First-principles data

Compound	Symmetry	Method	Remark	Result
cubic La₂MgY	#225	PBEsol	-	unit-cell volume 501.3 Å³; number of formula units Z 4; volume per atom 31.33 Å³
tetragonal CuInP₄Sn₂	#82	PBEsol	-	unit-cell volume 369.1 Å³; number of formula units Z 2
tetragonal ordered Al₀.₅In₀.₅N	#115	PBEsol+D4	-	unit-cell volume (4 atoms) 50.38 Å³; volume per atom 12.59 Å³
monoclinic Br₃O₂Pb₂Tl	#12	optB86b-vdW	-	unit-cell volume (Z = 2) 401.3 Å³
lonsdaleite Ge	-	GFN1-xTB (tight binding)	-	unit-cell volume 97.38 Å³; number of atoms in the cell 4; volume per atom 24.35 Å³
orthorhombic GeO₈Ti₃	#65	PBE	-	unit-cell volume 251.1 Å³; number of atoms in the cell 24
orthorhombic FrH₃Si	#62	r2SCAN	-	unit-cell volume (20 atoms) 446.6 Å³; volume per atom 22.33 Å³
orthorhombic K₂Pd₃Se₄	#69	HSE06	-	unit-cell volume (Z = 4) 956.1 Å³
rhombohedral MgTe₂Zn	#160	PBEsol	-	unit-cell volume (hexagonal axes) 367.2 Å³; number of formula units Z 3
hexagonal O₃Y₂	#164	PET-MAD-S 1.6 (machine-learned potential)	-	unit-cell volume (5 atoms) 67.93 Å³
orthorhombic As₈BeCd₂Zn	#21	r²SCAN+rVV10	-	unit-cell volume 529.4 Å³; number of formula units Z 2; volume per atom 22.06 Å³
cubic Al₄PtRh₃	#229	PBEsol	-	unit-cell volume (Z = 2) 215.0 Å³
trigonal Al₂Mg₂Se₃Te₂	#164	LDA+U	-	unit-cell volume 224.4 Å³; number of atoms in the cell 9
hexagonal BrNTi₂	#187	PBE	-	unit-cell volume (4 atoms) 55.13 Å³; volume per atom 13.78 Å³
orthorhombic AuCu₂PtZn₄	#47	SevenNet-l3i5 (machine-learned potential)	-	unit-cell volume (Z = 1) 114.8 Å³; volume per atom 14.35 Å³
cubic perovskite F₃FeRb	-	PBE	not the ground state	unit-cell volume 74.69 Å³; number of atoms in the cell 5; volume per atom 14.94 Å³
Nb8Cr	I4/mmm	GFN1-xTB (tight binding)	-	unit-cell volume (Z = 2) 323.7 Å³
NaTlSiO4	Pnma	r2SCAN	-	unit-cell volume (28 atoms) 360.4 Å³
tetragonal CNNbTi	#123	PBEsol	-	unit-cell volume (Z = 1) 40.92 Å³
TmTl9	P4/mmm	r2SCAN	-	unit-cell volume (10 atoms) 293.2 Å³
γ-MoC	P-6m2	PET-MAD-S 1.6 (machine-learned potential)	-	unit-cell volume 20.77 Å³; number of atoms in the cell 2
orthorhombic C₄Ca₂LiSc	#71	r2SCAN	-	unit-cell volume 224.5 Å³; number of atoms in the cell 16
tetragonal GaMn₂	#139	r2SCAN	-	unit-cell volume 68.37 Å³; number of atoms in the cell 6
trigonal ClI₅P₃Rh₃	#157	vdW-DF2	-	unit-cell volume 338.1 Å³; number of formula units Z 1; volume per atom 28.17 Å³